First-principles data

Ta2BaK2O7 (I4/mmm, No. 139) / DFT-r2SCAN / vibrational free energy at 50 K 56 meV/atom / vibrational free energy at 100 K 54 meV/atom / vibrational free energy at 200 K 41 meV/atom / vibrational free energy at 298 K 21 meV/atom / vibrational free energy at 600 K -81 meV/atom / vibrational free energy at 1000 K -272 meV/atom
CdHg2Te2Se (Cmc2_1, No. 36) / r²SCAN+rVV10 / vibrational free energy at 50 K 14 meV/atom / vibrational free energy at 100 K 4 meV/atom / vibrational free energy at 200 K -32 meV/atom / vibrational free energy at 298 K -79 meV/atom / vibrational free energy at 600 K -269 meV/atom / vibrational free energy at 1000 K -581 meV/atom
Ca2Si (dicalcium silicide) (Fm-3m, No. 225) / DFT-r2SCAN / vibrational free energy at 50 K 32 meV/atom / vibrational free energy at 100 K 29 meV/atom / vibrational free energy at 200 K 13 meV/atom / vibrational free energy at 298 K -15 meV/atom / vibrational free energy at 600 K -143 meV/atom / vibrational free energy at 1000 K -371 meV/atom
TaScP (Pnma, No. 62) / DFT-r2SCAN / vibrational free energy at 50 K 42 meV/atom / vibrational free energy at 100 K 41 meV/atom / vibrational free energy at 200 K 28 meV/atom / vibrational free energy at 298 K 6 meV/atom / vibrational free energy at 600 K -103 meV/atom / vibrational free energy at 1000 K -306 meV/atom
Hg2GeSiAs4 (I-4, No. 82) / r²SCAN+rVV10 / vibrational free energy at 50 K 29 meV/atom / vibrational free energy at 100 K 23 meV/atom / vibrational free energy at 200 K -1 meV/atom / vibrational free energy at 298 K -36 meV/atom / vibrational free energy at 600 K -184 meV/atom / vibrational free energy at 1000 K -441 meV/atom
ScAgP2S6 (P-31c, No. 163) / r²SCAN+rVV10 / vibrational free energy at 50 K 47 meV/atom / vibrational free energy at 100 K 43 meV/atom / vibrational free energy at 200 K 27 meV/atom / vibrational free energy at 298 K 2 meV/atom / vibrational free energy at 600 K -116 meV/atom / vibrational free energy at 1000 K -329 meV/atom
SmMg2H7 (P41212) / DFT-r2SCAN / vibrational free energy at 50 K 140 meV/atom / vibrational free energy at 100 K 139 meV/atom / vibrational free energy at 200 K 133 meV/atom / vibrational free energy at 298 K 124 meV/atom / vibrational free energy at 600 K 74 meV/atom / vibrational free energy at 1000 K -37 meV/atom
InPdF6 (P-1, No. 2) / DFT-r2SCAN / vibrational free energy at 50 K 50 meV/atom / vibrational free energy at 100 K 47 meV/atom / vibrational free energy at 200 K 34 meV/atom / vibrational free energy at 298 K 12 meV/atom / vibrational free energy at 600 K -95 meV/atom / vibrational free energy at 1000 K -294 meV/atom
Mg2NiTa2O8 (C2/c) / r²SCAN+U / vibrational free energy at 50 K 72 meV/atom / vibrational free energy at 100 K 70 meV/atom / vibrational free energy at 200 K 63 meV/atom / vibrational free energy at 298 K 48 meV/atom / vibrational free energy at 600 K -31 meV/atom / vibrational free energy at 1000 K -192 meV/atom
ZrMnSe3 (P2_1/m, No. 11) / r²SCAN+rVV10 / vibrational free energy at 50 K 26 meV/atom / vibrational free energy at 100 K 21 meV/atom / vibrational free energy at 200 K -1 meV/atom / vibrational free energy at 298 K -34 meV/atom / vibrational free energy at 600 K -180 meV/atom / vibrational free energy at 1000 K -433 meV/atom
Pb2Cu3O2(NO3)2(SeO3)2 (Cmc21) / r²SCAN+rVV10 / vibrational free energy at 50 K 76 meV/atom / vibrational free energy at 100 K 73 meV/atom / vibrational free energy at 200 K 59 meV/atom / vibrational free energy at 298 K 39 meV/atom / vibrational free energy at 600 K -59 meV/atom / vibrational free energy at 1000 K -241 meV/atom
Cu4La4O4SeS3 (P4mm, No. 99) / DFT-r2SCAN / vibrational free energy at 50 K 37 meV/atom / vibrational free energy at 100 K 33 meV/atom / vibrational free energy at 200 K 14 meV/atom / vibrational free energy at 298 K -15 meV/atom / vibrational free energy at 600 K -144 meV/atom / vibrational free energy at 1000 K -374 meV/atom
reznitskyite (VMgCaO4F) / DFT-r2SCAN / vibrational free energy at 50 K 70 meV/atom / vibrational free energy at 100 K 69 meV/atom / vibrational free energy at 200 K 60 meV/atom / vibrational free energy at 298 K 44 meV/atom / vibrational free energy at 600 K -41 meV/atom / vibrational free energy at 1000 K -209 meV/atom
NaC6O2Br4 (P21/c) / r²SCAN+rVV10 / vibrational free energy at 50 K 95 meV/atom / vibrational free energy at 100 K 92 meV/atom / vibrational free energy at 200 K 78 meV/atom / vibrational free energy at 298 K 59 meV/atom / vibrational free energy at 600 K -34 meV/atom / vibrational free energy at 1000 K -206 meV/atom
LiO3 (Imm2) / DFT-r2SCAN / vibrational free energy at 50 K 73 meV/atom / vibrational free energy at 100 K 72 meV/atom / vibrational free energy at 200 K 62 meV/atom / vibrational free energy at 298 K 45 meV/atom / vibrational free energy at 600 K -43 meV/atom / vibrational free energy at 1000 K -214 meV/atom
LaCO (C2/m) / DFT-r2SCAN / vibrational free energy at 50 K 63 meV/atom / vibrational free energy at 100 K 61 meV/atom / vibrational free energy at 200 K 48 meV/atom / vibrational free energy at 298 K 27 meV/atom / vibrational free energy at 600 K -75 meV/atom / vibrational free energy at 1000 K -267 meV/atom
TaCa3N3 (Cmcm, No. 63) / DFT-r2SCAN / vibrational free energy at 50 K 55 meV/atom / vibrational free energy at 100 K 53 meV/atom / vibrational free energy at 200 K 41 meV/atom / vibrational free energy at 298 K 21 meV/atom / vibrational free energy at 600 K -79 meV/atom / vibrational free energy at 1000 K -268 meV/atom
BiB3O6 (BiBO) (Pca2_1, No. 29) / DFT-r2SCAN / vibrational free energy at 50 K 113 meV/atom / vibrational free energy at 100 K 112 meV/atom / vibrational free energy at 200 K 107 meV/atom / vibrational free energy at 298 K 97 meV/atom / vibrational free energy at 600 K 40 meV/atom / vibrational free energy at 1000 K -83 meV/atom
AgMnF6 (P-1) / r²SCAN+U / vibrational free energy at 50 K 55 meV/atom / vibrational free energy at 100 K 53 meV/atom / vibrational free energy at 200 K 40 meV/atom / vibrational free energy at 298 K 19 meV/atom / vibrational free energy at 600 K -83 meV/atom / vibrational free energy at 1000 K -276 meV/atom
Ag2SeO4 (silver(I) selenate) (Fddd, No. 70) / DFT-r2SCAN / vibrational free energy at 50 K 55 meV/atom / vibrational free energy at 100 K 50 meV/atom / vibrational free energy at 200 K 30 meV/atom / vibrational free energy at 298 K 2 meV/atom / vibrational free energy at 600 K -121 meV/atom / vibrational free energy at 1000 K -340 meV/atom
PSe (C2/m, No. 12) / r²SCAN+rVV10 / vibrational free energy at 50 K 38 meV/atom / vibrational free energy at 100 K 33 meV/atom / vibrational free energy at 200 K 12 meV/atom / vibrational free energy at 600 K -153 meV/atom / vibrational free energy at 1000 K -390 meV/atom
SnSrS3 (Pnma, No. 62) / DFT-r2SCAN / vibrational free energy at 50 K 34 meV/atom / vibrational free energy at 100 K 30 meV/atom / vibrational free energy at 200 K 12 meV/atom / vibrational free energy at 298 K -16 meV/atom / vibrational free energy at 600 K -145 meV/atom / vibrational free energy at 1000 K -375 meV/atom
chalcopyrite magnesium silicon arsenide / DFT-r2SCAN / vibrational free energy at 50 K 42 meV/atom / vibrational free energy at 100 K 39 meV/atom / vibrational free energy at 200 K 24 meV/atom / vibrational free energy at 298 K -1 meV/atom / vibrational free energy at 600 K -117 meV/atom / vibrational free energy at 1000 K -330 meV/atom
MoGe2 (molybdenum digermanide) (Pnma, No. 62) / DFT-r2SCAN / vibrational free energy at 50 K 37 meV/atom / vibrational free energy at 100 K 36 meV/atom / vibrational free energy at 200 K 22 meV/atom / vibrational free energy at 298 K -2 meV/atom / vibrational free energy at 600 K -118 meV/atom / vibrational free energy at 1000 K -330 meV/atom